With DFT-r2SCAN, we obtain for La2PbTiO6 (P4/mmm) a cell volume (10 atoms) of 144.2 Å³.
With DFT-PBEsol, we obtain for IrAgNiAl9 (P4mm, No. 99) a unit cell volume of 178.1 Å³ and a number of atoms in the cell of 12.